Computed values

With r2SCAN+rVV10, we obtain for C10H14F6N2O4V2 in P-1 an E$_{hull}$ of 145 meV/atom, a cohesive energy (E$_{coh}$) of 4.85 eV per atom and a D$_{calc}$ of 2.10 g/cm³.